First-principles data

Sc₃LuC₂F₄ (Cm) was studied in r²SCAN (remark: doubtful: it relaxed to a cell whose proportions differ from the given one's by over 8%), where its cell volume equals 252.6 Å³ and its number of atoms in the cell equals 20.
InZr₂N (R3m) was studied in vdW-DF2, where its unit cell volume (hexagonal axes, Z = 3) equals 226.8 Å³.
monoclinic tantalum ditelluride (C2/m) was studied in r2SCAN+rVV10, where its cell volume V (18 atoms) equals 480.6 Å³ and its volume per atom equals 26.70 Å³.
HgBeGe₂P₄ (Fmm2) was studied in PET-MAD-S 1.6 (machine-learned potential), where its cell volume equals 634.9 Å³, its number of atoms in the cell equals 32 and its volume per atom equals 19.84 Å³.
Within GGA-PBE, Pr2O2(CO3) (Ama2) is found to have a unit cell volume (32 atoms) of 456.6 Å³.
Sn₈S₃Se₄Te (P4/mmm) was studied in LDA, where its volume of the unit cell equals 413.2 Å³, its number of formula units Z equals 1 and its volume per atom equals 25.83 Å³.
TaSiN₃ (Pmn2₁) was studied in r²SCAN, where its unit cell volume equals 116.4 Å³, its number of atoms in the cell equals 10 and its volume per atom equals 11.64 Å³.
Within PET-OMAD-S (machine-learned potential), Sn₄Cd₂La₃ (C2/m) is found to have a cell volume (Z = 2) of 508.4 Å³.
Within HSE, TiPtMo (Cmmm) is found to have a volume of the unit cell of 184.3 Å³, a number of atoms in the cell of 12 and a volume per atom of 15.36 Å³.
Within GGA-PBE, IrPd₂PtSi₄ (Pm) is found to have a volume of the unit cell (8 atoms) of 119.6 Å³ and a volume per atom of 14.96 Å³.
Within PET-OMat-S (machine-learned potential), C14 ScMn2 (P63/mmc) is found to have a cell volume of 168.5 Å³ and a number of atoms in the cell of 12.
Within PET-MAD-S 1.6 (machine-learned potential), Ag₃Rb₂CsSb₂ (R-3m) is found to have a volume of the conventional unit cell (hexagonal axes) of 838.1 Å³ and a number of atoms in the cell of 24.
SnGaSb (P-3m1) was studied in MS1, where its cell volume (Z = 2) equals 187.8 Å³ and its volume per atom equals 31.30 Å³.
Sn₂Ca (P-3m1) was studied in r²SCAN, where its volume of the conventional unit cell (Z = 1) equals 91.21 Å³ and its volume per atom equals 30.40 Å³.
ZrSn2SiO8 (Cmm2) was studied in GGA-PBEsol, where its unit cell volume (24 atoms) equals 268.4 Å³.
Within SevenNet-0 (machine-learned potential), Ni₃Mg₂P (R-3m) is found to have a cell volume (hexagonal axes) of 232.5 Å³ and a number of formula units Z of 3.
Y-124 (Y124) was studied in r2SCAN, at 300 K with vibrations, where its unit cell volume equals 408.3 Å³ and its number of formula units Z equals 2.
VSClBr (Imm2) was studied in PBE+D3(BJ), where its unit cell volume (8 atoms) equals 179.5 Å³.
Within r²SCAN, SrSc2O (R-3m) is found to have a unit cell volume (hexagonal axes) of 257.6 Å³, a number of atoms in the cell of 12 and a volume per atom of 21.47 Å³.
Ag (Im-3m) was studied in PBE+D3(BJ)-ATM+SOC, where its cell volume V equals 34.41 Å³ and its number of atoms in the cell equals 2.
InHgPd₃Mg (P3m1) was studied in r²SCAN, where its conventional cell volume equals 101.3 Å³, its number of formula units Z equals 1 and its volume per atom equals 16.89 Å³.
Within r²SCAN, B3 beryllium sulphide is found to have a volume of the unit cell (8 atoms) of 115.4 Å³.
zinc-blende aluminium phosphide (F-43m) was studied in r²SCAN, where its cell volume equals 164.5 Å³ and its number of atoms in the cell equals 8.
Within LDA, Ti₃C₂Si MAX phase is found to have a unit cell volume of 138.6 Å³, a number of atoms in the cell of 12 and a volume per atom of 11.55 Å³.
Within LDA, GaBP₂ (R3m) is found to have a unit-cell volume (hexagonal axes) of 184.0 Å³ and a number of atoms in the cell of 12.
MgCd₃Se₄ (I-42m) was studied in LDA, where its conventional cell volume equals 434.2 Å³ and its number of atoms in the cell equals 16.
Within HSE, SnPt₂Ca (P4/mmm) is found to have a cell volume of 76.20 Å³ and a number of atoms in the cell of 4.
Within rVV10, HfSTe (P63mc) is found to have a cell volume V of 162.9 Å³ and a number of atoms in the cell of 6.
Within r²SCAN, Co8PdGe8Te7 (P1) is found to have a cell volume of 420.2 Å³ and a number of formula units Z of 1.
Within r²SCAN, Ta3GaN (Cmcm) is found to have a volume of the conventional unit cell (20 atoms) of 285.2 Å³ and a volume per atom of 14.26 Å³.
Within GFN1-xTB (tight binding), Ga₂AlInP₄ (Amm2) is found to have a volume of the unit cell of 366.6 Å³, a number of formula units Z of 2 and a volume per atom of 22.91 Å³.
Within LDA, NbRb₃O₄ (I-42m) is found to have a unit cell volume of 361.4 Å³ and a number of atoms in the cell of 16.